{"compound": "ordered Cd0.5Zn0.5Se0.5S0.5", "space_group": "R3m", "method": "Boltzmann equation in r²SCAN+rVV10", "share of the lattice thermal conductivity that is tunnelling between modes at 300 K by the Boltzmann equation in r2SCAN [%]": 2.00, "ratio of the best direction's lattice thermal conductivity to the worst's at 300 K by the Boltzmann equation in r2SCAN": 1.06, "lattice thermal conductivity in its worst direction at 300 K by the Boltzmann equation in r2SCAN [W/(m K)]": 5.04, "mean width of the phonons, as a share of their frequency, at 300 K by the Boltzmann equation in r2SCAN [%]": 3.10, "mean lattice thermal conductivity in r2SCAN with dispersion forces at 300 K [W/(m K)]": 5.1}
{"compound": "ordered Sc0.25Al0.75N", "space_group": "Amm2", "method": "Boltzmann equation in r²SCAN", "share of the lattice thermal conductivity that is tunnelling between modes at 300 K by the Boltzmann equation in r2SCAN [%]": 0.00, "ratio of the best direction's lattice thermal conductivity to the worst's at 300 K by the Boltzmann equation in r2SCAN": 1.67, "lattice thermal conductivity in r2SCAN at 300 K in the worst direction [W/(m K)]": 70.0, "mean width of the phonons, as a share of their frequency, at 300 K by the Boltzmann equation in r2SCAN [%]": 0.30, "mean lattice thermal conductivity at 300 K by the Boltzmann equation in r2SCAN [W/(m K)]": 86.57}